First-principles data

r²SCAN+D3 predicts that the calcium aluminum oxide CaAl$_{4}$O$_{7}$ (space group #15) has a cell volume of 590.9 Å³ and a number of formula units Z of 4.

HSE predicts that Be2GeO4 (space group I-42d) has a volume of the unit cell of 241.9 Å³ and a number of formula units Z of 4.

HSE predicts that Ni$_{4}$TiGeO$_{8}$ (space group #160) has a volume of the conventional unit cell (hexagonal axes) of 433.0 Å³ and a number of formula units Z of 3.

GGA-PBEsol gives SrCa$_{3}$Ru$_{2}$Ga$_{2}$ intermetallic (space group #8) a conventional cell volume of 913.7 Å³, a number of formula units Z of 4 and a volume per atom of 28.55 Å³.

r²SCAN predicts that the calcium lanthanum aluminum oxide CaLaAlO$_{4}$ (space group #63) has a conventional cell volume of 338.0 Å³ and a number of formula units Z of 4.

r²SCAN predicts that Ni$_{3}$SO$_{6}$ (space group #146) (remark: not the ground state) has a cell volume V (hexagonal axes) of 272.3 Å³ and a number of atoms in the cell of 30.

r²SCAN+U predicts that the strontium manganese tin oxide Sr$_{2}$MnSn$_{2}$O$_{8}$ (space group #12) has a volume of the unit cell of 363.7 Å³ and a number of formula units Z of 2.

PET-OMat-S (machine-learned potential) gives B2 FeRh a volume of the conventional unit cell of 27.07 Å³ and a number of formula units Z of 1.

GGA-PBE gives CoBC$_{12}$P (space group #46) a unit cell volume (60 atoms) of 451.8 Å³ and a volume per atom of 7.530 Å³.

PET-OMAD-S (machine-learned potential) gives AuAgSn intermetallic (space group #216) a unit cell volume (12 atoms) of 261.1 Å³.

r²SCAN predicts that In$_{4}$Bi intermetallic (space group #12) has a volume of the unit cell (Z = 2) of 283.7 Å³ and a volume per atom of 28.37 Å³.

GGA-PBE predicts that the hafnium titanium nitride HfTiN$_{2}$ (space group #123) has a conventional cell volume (12 atoms) of 129.4 Å³.